Computed values

4H-Cu
functional: GGA-PBE
cell volume V: 47.96 Å³
number of atoms in the cell: 4

Nb4RuAlC2 (P-6m2)
functional: GGA-PBEsol
cell volume V: 111.5 Å³
number of atoms in the cell: 8

Sb4Te2Se (R-3m)
functional: DFT-LDA
cell volume V (hexagonal axes, Z = 3): 610.1 Å³
volume per atom: 29.05 Å³

InGa2BAs4 (R3m)
functional: SevenNet-l3i5 (machine-learned potential)
cell volume V (hexagonal axes, 24 atoms): 541.0 Å³
volume per atom: 22.54 Å³

MgPb2Fe2S5 (R3m)
functional: GGA-PBEsol
cell volume V (hexagonal axes, 30 atoms): 571.2 Å³
volume per atom: 19.04 Å³

K3LuV2O8 (P-3m1)
functional: r²SCAN
cell volume V: 223.0 Å³
number of formula units Z: 1

B2 CsF
functional: DFT-LDA
cell volume V (2 atoms): 43.18 Å³

Sn2SiGe4C (Cm)
functional: PET-MAD-S 1.6 (machine-learned potential)
cell volume V (16 atoms): 348.3 Å³

monoclinic FePO4 (P21/c)
functional: r2SCAN+U
cell volume V: 332.9 Å³
number of formula units Z: 4

K2CdThTe4 (P2/m)
functional: r2SCAN+D4
cell volume V: 288.7 Å³
number of formula units Z: 1
volume per atom: 36.08 Å³

InAl3NAs3 (Pmm2)
functional: GGA-PBE
cell volume V (Z = 1): 169.0 Å³
volume per atom: 21.12 Å³

Nb2Mo3Co3 (Amm2)
functional: GGA-PBE
cell volume V (16 atoms): 232.0 Å³